We ran r²SCAN on a neutral Mn vacancy in YMnSi [P4/nmm] (Mn-rich) and found that its formation energy without structural relaxation is 1.86 eV and its total magnetic moment change ΔM is 4.4 Bohr magnetons.
We ran r²SCAN on a neutral sulfur vacancy defect (v_S) in Ag2PdCr2S6 (silver palladium chromium sulfide) [C2/m, monoclinic] (Wyckoff position 8j (0.14, 0.17, 0.32), S-rich limit) and found that its formation energy without structural relaxation is 2.82 eV and its total magnetic moment change ΔM is 0.0 Bohr magnetons.
We ran r²SCAN on a neutral nitrogen vacancy defect (v_N) in Hf5Al3N (hafnium aluminum nitride) [P63/mcm, hexagonal] (μ_N at the N-rich limit) and found that its formation energy without structural relaxation is 4.03 eV.
We ran r²SCAN on a neutral O vacancy in Cu3WO6 [Pa-3] (site 24d at 0.09 0.72 0.7, O-rich) and found that its formation energy without structural relaxation is 3.69 eV and its total magnetic moment change ΔM is 2 Bohr magnetons.
When a neutral H vacancy in C14H20Br3IN2 [C2/c] (site 8f at 0.08 0.14 0.57, H-rich) is calculated with r2SCAN+rVV10, the formation energy without structural relaxation is 2.55 eV and the total magnetic moment change ΔM is 1 Bohr magnetons.
When a neutral bismuth vacancy defect (v_Bi) in tetradymite Bi2Te2S (μ_Bi at the Bi-rich limit) is calculated with r2SCAN+rVV10 (remark: ends as Te on Bi's site beside a vacancy of Te), the formation energy without structural relaxation is 3.05 eV.
We ran r²SCAN on a neutral tungsten vacancy defect (v_W) in intermetallic Ta3W [Immm, orthorhombic] (μ_W at the W-rich limit) and found that its formation energy without structural relaxation is 3.57 eV and its total magnetic moment change ΔM is 0.0 Bohr magnetons.
We ran r²SCAN on a neutral vanadium vacancy defect (Va_V) in Ba2V2O7 (barium vanadium oxide) [P-1, triclinic] (2i site at (0.21, 0.95, 0.34), V-rich conditions) and found that its formation energy without structural relaxation is 16.60 eV and its total magnetic moment change ΔM is 1 Bohr magnetons.
When a neutral tellurium vacancy defect (v_Te) in tellurohauchecornite (BiNi9TeS8) (μ_Te at the Te-rich limit) is calculated with r²SCAN, the formation energy without structural relaxation is 1.32 eV and the total magnetic moment change ΔM is 0.0 Bohr magnetons.
We ran r²SCAN on a neutral cobalt vacancy defect (v_Co) in full-Heusler Co2TiSi (μ_Co at the Co-rich limit) and found that its formation energy without structural relaxation is 1.44 eV and its total magnetic moment change ΔM is -3 Bohr magnetons.
When a neutral lanthanum vacancy defect (v_La) in intermetallic La5Ni2Al3 [Cmcm, orthorhombic] (Wyckoff position 8g (0.22, 0.76, 0.25), La-rich limit) is calculated with r²SCAN, the formation energy without structural relaxation is 2.00 eV and the total magnetic moment change ΔM is 0.0 Bohr magnetons.
We ran r²SCAN on a neutral sulfur vacancy defect (v_S) in CuMg2InS4 (copper magnesium indium sulfide) [I-42m, tetragonal] (μ_S at the S-rich limit) and found that its formation energy without structural relaxation is 4.06 eV and its total magnetic moment change ΔM is 0.0 Bohr magnetons.